DFT results

## V4ZnAl in P4/mmm
DFT-r2SCAN results
ΔE_f: -0.10 eV atom⁻¹

## TlCuHg2F8 in No. 2
r²SCAN+U results
calculated band gap: 0.00 eV

## Nb5Mo4 in I4/mmm
DFT-r2SCAN results
G-modulus: 80.1 GPa
Young modulus: 214 GPa
ν: 0.34
volumetric mass density: 9.31 g/cm^3
hydrostatic bulk modulus: 217 GPa
universal anisotropy index A^U: 0.49

## NiBr2 in R-3m, at 600 K
r²SCAN+U+rVV10 results
cutoff frequency for 50% of the phonon heat transport in 100 nm grains: 72 cm^-1
cutoff frequency for 90% of the phonon heat transport in 100 nm grains: 116 cm^-1